With HSE06 hybrid DFT, we obtain for the chalcopyrite magnesium germanium phosphide (100)/tetragonal zinc silicon arsenide (100) heterointerface, lattice match 3 (remark: not checked against measurements) a VBO (MgGeP2 − ZnSiAs2) of -0.67 eV and a CBO (MgGeP2 − ZnSiAs2) of -0.28 eV. With r2SCAN+rVV10, we obtain for Al4AgSe7 [Pmn21, No. 31] an Ag magnetic moment of 0.05 μB. With r2SCAN+rVV10, we obtain for CrBa5N5(110) [C2/m, No. 12] (N termination above Ba and Ba) a computed E_gap at the surface of 0.00 eV. Calculations on KY(BH4)4 [Cmcm] with r2SCAN meta-GGA yield a first-neighbor distance r(B–H) of 1.20 angstrom, a first-neighbor distance r(Y–H) of 2.29 angstrom and a first-neighbor distance r(K–H) of 2.66 angstrom.